* Ge2O6Pt (No. 136): r2SCAN, quasi-harmonic to first order, at constant pressure, with the electrons' part, if any CP (r²SCAN, T = 300 K) 155.7 J/(mol K)
* Li2O4Rb2Si (No. 2): r2SCAN, quasi-harmonic to first order, at constant pressure, with the electrons' part, if any CP (r²SCAN, T = 300 K) 171.9 J/(mol K)
* strontium rhodium carbide (Sr2RhC2) (No. 164): r2SCAN, quasi-harmonic to first order, at constant pressure, with the electrons' part, if any CP (r²SCAN, T = 300 K) 106.5 J/(mol K)
* BaMg2Si2O7 (Cmcm): r2SCAN, quasi-harmonic to first order, at constant pressure, with the electrons' part, if any CP (r²SCAN, T = 300 K) 205 J/(mol K)